Computed values

phonons alone in r2SCAN, at 300 K run on CoNiSi4 (space group R-3m) finished: electron λ_mfp (300 K, r2SCAN) = 23.8 nm
phonons alone in r2SCAN, at 300 K run on Rh4Si2Zn (space group I4/mmm) finished: electron λ_mfp (300 K, r2SCAN) = 13.4 nm